At the DFT-r2SCAN level, tetragonal CdPb4S4Te [I4/m] shows a unit cell volume of 543.1 Å³, a number of atoms in the cell of 20 and a volume per atom of 27.16 Å³.